{"compound": "HfTa3O8", "space_group": "P4/mmm", "method": "DFT-r2SCAN", "conventional cell volume (12 atoms) [Å³]": 124.4, "volume per atom [Å³]": 10.37}
{"compound": "Li2SnGeSe3S", "space_group": "#8", "method": "DFT-r2SCAN", "volume of the conventional unit cell (16 atoms) [Å³]": 387.2}
{"compound": "SrLaAlGeO6", "space_group": "#82", "method": "DFT-r2SCAN", "conventional cell volume [Å³]": 219.2, "number of atoms in the cell": 20}
{"compound": "Th2Al", "space_group": "#140", "method": "DFT-r2SCAN", "cell volume V (12 atoms) [Å³]": 338.6}
{"compound": "AuIn", "space_group": "#8", "method": "DFT-PBEsol", "unit cell volume (12 atoms) [Å³]": 248.6}
{"compound": "ZrSSe", "space_group": "#156", "method": "PBE+D3(BJ)", "unit-cell volume (Z = 1) [Å³]": 69.27}
{"compound": "MgCdC2N4", "space_group": "R-3m", "method": "DFT-PBEsol", "conventional cell volume (hexagonal axes) [Å³]": 287.9, "number of formula units Z": 3, "volume per atom [Å³]": 12.00}
{"compound": "Ho6Co2Ga", "space_group": "#71", "method": "DFT-PBE", "cell volume (36 atoms) [Å³]": 853.9}
{"compound": "HfWS5", "space_group": "#107", "method": "DFT-PBE", "cell volume V [Å³]": 489.6, "number of atoms in the cell": 14}
{"compound": "NiCo2S2", "space_group": "#5", "method": "DFT-r2SCAN", "cell volume V (10 atoms) [Å³]": 132.3, "volume per atom [Å³]": 13.23}
{"compound": "Al2AsSb", "space_group": "#8", "method": "PET-MAD-S 1.6 (machine-learned potential)", "cell volume [Å³]": 418.1, "number of atoms in the cell": 16}
{"compound": "HgZn3Te4", "space_group": "#121", "method": "DFT-r2SCAN", "unit cell volume (16 atoms) [Å³]": 481.8}
{"compound": "InGaAs2", "space_group": "#26", "method": "DFT-r2SCAN", "volume of the conventional unit cell [Å³]": 204.0, "number of formula units Z": 2, "volume per atom [Å³]": 25.50}
{"compound": "Ge2C", "space_group": "#156", "method": "GFN1-xTB (tight binding)", "volume of the conventional unit cell [Å³]": 98.09, "number of formula units Z": 2, "volume per atom [Å³]": 16.35}
{"compound": "Hf3VMn8", "space_group": "#8", "method": "DFT-r2SCAN", "volume of the conventional unit cell (24 atoms) [Å³]": 369.6, "volume per atom [Å³]": 15.40}
{"compound": "Y3Pt2Ge2Sb", "space_group": "Cmcm", "method": "DFT-r2SCAN", "cell volume [Å³]": 690.6, "number of formula units Z": 4}
{"compound": "Al3Np(BO3)4", "space_group": "C2", "method": "DFT-r2SCAN", "unit cell volume (40 atoms) [Å³]": 369.6, "volume per atom [Å³]": 9.240}
{"compound": "K4SeTe", "space_group": "#166", "method": "DFT-r2SCAN", "unit cell volume (hexagonal axes, 18 atoms) [Å³]": 750.1, "volume per atom [Å³]": 41.67}
{"compound": "NbGeSb", "space_group": "#129", "method": "revTPSS", "cell volume (6 atoms) [Å³]": 113.3}
{"compound": "Ga3AlN4", "space_group": "P-43m", "method": "PET-OMAD-S (machine-learned potential)", "conventional cell volume [Å³]": 89.24, "number of atoms in the cell": 8, "volume per atom [Å³]": 11.15}
{"compound": "Sr3AlWN5", "space_group": "#14", "method": "DFT-r2SCAN", "unit cell volume (Z = 4) [Å³]": 661.6, "volume per atom [Å³]": 16.54}
{"compound": "cubic Laves phase HfV2", "method": "r2SCAN+rVV10", "unit cell volume [Å³]": 397.9, "number of atoms in the cell": 24}
{"compound": "Hf26N35", "space_group": "#12", "method": "DFT-r2SCAN", "volume of the conventional unit cell (122 atoms) [Å³]": 1606}
{"compound": "SrAu10Ge2", "space_group": "#69", "method": "DFT-r2SCAN", "volume of the conventional unit cell (Z = 4) [Å³]": 1012}
{"compound": "ScCo3C", "space_group": "#221", "method": "DFT-PBEsol", "unit-cell volume [Å³]": 53.20, "number of formula units Z": 1}
{"compound": "Mo2(PO4)3", "space_group": "P-1", "method": "r2SCAN+U", "cell volume [Å³]": 470.9, "number of atoms in the cell": 34}
{"compound": "Zn2Cd2SeS3", "space_group": "#1", "method": "r2SCAN+rVV10", "cell volume V [Å³]": 176.0, "number of formula units Z": 1}
{"compound": "Ag3AuSn2", "space_group": "#164", "method": "DFT-r2SCAN", "unit cell volume [Å³]": 120.7, "number of formula units Z": 1}
{"compound": "Ag2CuPS4", "space_group": "I-4", "method": "DFT-HSE06", "cell volume V (Z = 2) [Å³]": 325.3, "volume per atom [Å³]": 20.33}
{"compound": "B3AlP2Sb2", "space_group": "#156", "method": "DFT-PBEsol", "unit-cell volume (8 atoms) [Å³]": 132.8}
{"compound": "ZrTiCo2", "space_group": "P42/mmc", "method": "DFT-PBEsol", "unit cell volume [Å³]": 224.4, "number of atoms in the cell": 16}
{"compound": "Nb4WB6", "space_group": "#65", "method": "PET-OMat-S (machine-learned potential)", "unit cell volume [Å³]": 237.5, "number of formula units Z": 2, "volume per atom [Å³]": 10.80}